{"formula": "rhombohedral MgGaCl₃", "sg": "No. 148", "xc": "the Bethe-Salpeter equation (on r²SCAN's bands)", "lowest singlet exciton binding energy from the Bethe–Salpeter equation [eV]": 0.906, "energy offset ΔE of the lowest optically bright exciton from the lowest singlet state [meV]": 0.000, "splitting between the lowest singlet and the first non-dark singlet [meV]": 0.000, "total oscillator strength f_tot of the first bright exciton [per nm³]": 5.28, "lowest bright exciton oscillator strength for optimally polarised light [per nm³]": 7.9, "singlet–triplet exchange splitting of the lowest exciton [meV]": 965.9}